Compound & Symmetry & Functional & Result \\
\hline
Al$_5$N$_2$P$_2$Sb & R3m & GGA-PBEsol & conventional cell volume (hexagonal axes, Z = 3) 513.9 Å³ \\
strontium calcium hafnium oxide (SrCaHf$_3$O$_8$) & Cm & SevenNet-l3i5 (machine-learned potential) & conventional cell volume (26 atoms) 386.1 Å³; volume per atom 14.85 Å³ \\
tetragonal PbTiO3 & P4mm & GGA-PBEsol & conventional cell volume (5 atoms) 62.84 Å³; volume per atom 12.57 Å³ \\
WSSe & P$\bar{6}$m2 & PET-OMat-S+D3(BJ) (machine-learned potential) & conventional cell volume 112.5 Å³; number of atoms in the cell 6; volume per atom 18.75 Å³ \\
YHfSn intermetallic & Pnma & r²SCAN & conventional cell volume (Z = 4) 309.7 Å³ \\
potassium yttrium iodide (K$_3$YI$_6$) & R$\bar{3}$ & r2SCAN+rVV10 & conventional cell volume (hexagonal axes) 1383 Å³; number of atoms in the cell 30; volume per atom 46.10 Å³ \\
C$_5$H$_4$O$_3$N$_4$ & P1 & HSE06+D3 & conventional cell volume (16 atoms) 153.4 Å³; volume per atom 9.590 Å³ \\
Au$_3$Ag$_4$Co$_2$In$_3$ intermetallic & P3m1 & r²SCAN & conventional cell volume 214.2 Å³; number of formula units Z 1 \\
magnesium zinc sulfide (MgZn$_3$S$_4$) & Amm2 & optB88-vdW & conventional cell volume 347.9 Å³; number of formula units Z 2 \\
Cd$_4$Se$_3$S & Amm2 & Stillinger-Weber (force field) & conventional cell volume 469.3 Å³; number of formula units Z 2 \\
hafnium tantalum germanide (Hf$_2$TaGe$_2$) & P4/mbm & GGA-PBEsol & conventional cell volume (10 atoms) 175.2 Å³ \\
SiGe$_3$S$_8$ & I$\bar{4}$2m & rVV10 & conventional cell volume (24 atoms) 537.1 Å³ \\
LaAuSn intermetallic & P6$_3$mc & vdW-DF & conventional cell volume 168.9 Å³; number of formula units Z 2 \\
lanthanum scandium hafnium oxide (LaScHfO$_5$) & Pbam & r²SCAN & conventional cell volume 441.9 Å³; number of atoms in the cell 32 \\
Sr$_4$Pt$_2$Ag intermetallic & R$\bar{3}$m & r²SCAN & conventional cell volume (hexagonal axes) 613.6 Å³; number of atoms in the cell 21; volume per atom 29.22 Å³ \\
CsCdH3 & Pm-3m & GGA-PBEsol & conventional cell volume (5 atoms) 75.83 Å³ \\